First-principles data

Q: What does DFT (r2SCAN) give for BaAg5In [I-4m2, No. 119]?
A: The conventional cell volume (Z = 2) is 306.9 Å³ and the volume per atom is 21.92 Å³.

Task: estimate the DFT (r2SCAN) result for La5IrAu2N [Cmc2_1, No. 36].
Answer: conventional cell volume 1009 Å³ and number of atoms in the cell 36

Q: What does r2SCAN+rVV10 give for LuN [Fm-3m]?
A: The conventional cell volume is 105.4 Å³ and the number of formula units Z is 4.

Task: estimate the hybrid DFT (HSE06) result for MgSc2HfO6 [R-3, No. 148].
Answer: conventional cell volume (hexagonal axes, 30 atoms) 364.1 Å³ and volume per atom 12.14 Å³

Task: estimate the optB88-vdW result for B20 nickel monosilicide.
Answer: conventional cell volume (Z = 4) 94.17 Å³

Task: estimate the Stillinger-Weber (force field) result for Cd3SSe2 [Cm, No. 8].
Answer: conventional cell volume 640.9 Å³ and number of atoms in the cell 24

Q: What does DFT (r2SCAN) give for CaTi2O4-type magnesium chromite?
A: The conventional cell volume is 260.7 Å³ and the number of atoms in the cell is 28.

Task: estimate the BEEF-vdW result for NbWS2Te2 [P3m1, No. 156].
Answer: conventional cell volume 143.2 Å³, number of formula units Z 1 and volume per atom 23.87 Å³

Q: What does DFT (PBEsol) give for BeCu2GeSe4 [I-42m, No. 121]?
A: The conventional cell volume is 320.1 Å³, the number of atoms in the cell is 16 and the volume per atom is 20.01 Å³.

Task: estimate the HSE06+D3 result for LiAgGa2Po4 [I-4, No. 82].
Answer: conventional cell volume (16 atoms) 501.1 Å³

Q: What does DFT (r2SCAN) give for TlMnO3 [Pnma, No. 62]?
A: The conventional cell volume is 225.4 Å³, the number of atoms in the cell is 20 and the volume per atom is 11.27 Å³.

Task: estimate the PET-OMat-S (machine-learned potential) result for LiBaGaP2 [I-4m2, No. 119].
Answer: conventional cell volume 216.0 Å³ and number of atoms in the cell 10

Task: estimate the r2SCAN+D3(BJ)-ATM result for Li2InAlSeS3 [Cm].
Answer: conventional cell volume 343.9 Å³, number of atoms in the cell 16 and volume per atom 21.49 Å³

Q: What does r2SCAN+rVV10 give for HgCdTeS [R3m]?
A: The conventional cell volume (hexagonal axes) is 356.9 Å³, the number of atoms in the cell is 12 and the volume per atom is 29.74 Å³.

Task: estimate the DFT (r2SCAN) result for BaAuIn [P-6m2, No. 187].
Answer: conventional cell volume (Z = 1) 93.72 Å³

Task: estimate the r2SCAN+U result for FeCrIrO6 [P-31c, No. 163].
Answer: conventional cell volume (Z = 2) 184.5 Å³ and volume per atom 10.25 Å³

Task: estimate the DFT (PBEsol) result for Mn3Fe4 [C2/m, No. 12].
Answer: conventional cell volume 149.6 Å³, number of atoms in the cell 14 and volume per atom 10.69 Å³

Q: What does MACE-MPA-0+D3(BJ) (machine-learned potential) give for InAl2B2N5 [Imm2, No. 44]?
A: The conventional cell volume is 183.0 Å³, the number of atoms in the cell is 20 and the volume per atom is 9.149 Å³.

Task: estimate the DFT (PBEsol) result for Ni2Cu [C2/c, No. 15].
Answer: conventional cell volume (Z = 4) 128.1 Å³

Q: What does optB86b-vdW give for Ge5Sb2Te5 [P3m1, No. 156]?
A: The conventional cell volume (12 atoms) is 337.0 Å³.

Q: What does r2SCAN+U give for Rb2NaUCl6 [P2_1/c, No. 14]?
A: The conventional cell volume (Z = 2) is 627.0 Å³.

Task: estimate the SevenNet-0 (machine-learned potential) result for LiOsP2O6 [R3m].
Answer: conventional cell volume (hexagonal axes, Z = 3) 424.6 Å³

Q: What does DFT (r2SCAN) give for DyV2O6 [P-31m]?
A: The conventional cell volume is 103.7 Å³ and the number of formula units Z is 1.

Q: What does DFT (LDA) give for Sn2H2Cl4 [P2_1/c, No. 14]?
A: The conventional cell volume (16 atoms) is 330.4 Å³.